DFT results

At the r²SCAN level, TaNbCo3Ag (R3m) shows a unit cell volume (hexagonal axes) of 245.6 Å³ and a number of formula units Z of 3.

According to PBE, GeTiO4 (P-3m1) has a unit cell volume of 555.9 Å³ and a number of formula units Z of 4.

According to r²SCAN, Nb8Mo (I4/mmm) has a unit cell volume (Z = 2) of 318.7 Å³ and a volume per atom of 17.70 Å³.

According to r²SCAN, CsKMn3S4 (C2/m) has a unit cell volume of 905.0 Å³ and a number of formula units Z of 4.

At the r2SCAN+U level, Lu9Cr3Sb4O28 (P2) shows a unit cell volume of 526.7 Å³ and a number of atoms in the cell of 44.

At the PBEsol level, La2B3C (Imm2) shows a unit cell volume (Z = 2) of 149.2 Å³.

According to SevenNet-0 (machine-learned potential), Nb2TiWO8 (Cm) has a unit cell volume of 336.3 Å³, a number of atoms in the cell of 24 and a volume per atom of 14.01 Å³.

According to r²SCAN, VWAs4 (C2/m) has a unit cell volume (Z = 4) of 398.2 Å³.

According to vdW-DF2, AuCd-type MoIr has a unit cell volume (Z = 2) of 64.46 Å³.

At the HSE06 level, SrSn2Sb2 (C2/m) shows a unit cell volume (Z = 2) of 325.7 Å³ and a volume per atom of 32.57 Å³.

At the PET-MAD-S 1.6+D3(BJ) (machine-learned potential) level, full-Heusler TaFe2Al shows a unit cell volume of 199.3 Å³, a number of formula units Z of 4 and a volume per atom of 12.46 Å³.

At the HSE06 level, Cd5SSe4 (I-4m2) shows a unit cell volume (20 atoms) of 565.2 Å³.

At the OFR2 level, LaTiRh2Zn (I-4m2) shows a unit cell volume of 185.7 Å³ and a number of atoms in the cell of 10.

At the r²SCAN level, NaSiB3 (R-3m) shows a unit cell volume (hexagonal axes) of 353.7 Å³ and a number of formula units Z of 6.

According to vdW-DF-cx, Ti2NbN3 (Cmcm) has a unit cell volume (Z = 4) of 236.9 Å³.

According to r²SCAN, Ni4Sn3Sb (C2/c) has a unit cell volume (Z = 4) of 544.0 Å³.

At the HISS level, Fe4Pt5 (I4/mmm) shows a unit cell volume of 263.8 Å³ and a number of formula units Z of 2.

At the r²SCAN level, Li3ScP2 (P-3m1) shows a unit cell volume of 87.90 Å³ and a number of atoms in the cell of 6.

According to r²SCAN, ThRhGe (P63/mmc) has a unit cell volume of 254.2 Å³, a number of atoms in the cell of 12 and a volume per atom of 21.18 Å³.

At the PET-OMat-S (machine-learned potential) level, TiNbGeC (P-3m1) shows a unit cell volume (8 atoms) of 112.1 Å³.

At the MACE-MPA-0 (machine-learned potential) level, Lu6TaO12 (R-3) shows a unit cell volume (hexagonal axes) of 733.2 Å³ and a number of formula units Z of 3.

According to revPBE, rock salt TiN has a unit cell volume (Z = 4) of 77.68 Å³.

At the r2SCAN+SOC level, In2HfC (P63/mmc) shows a unit cell volume of 147.6 Å³ and a number of atoms in the cell of 8.

At the r²SCAN level, cubic KBH4 (F-43m) shows a unit cell volume (Z = 4) of 288.3 Å³ and a volume per atom of 12.01 Å³.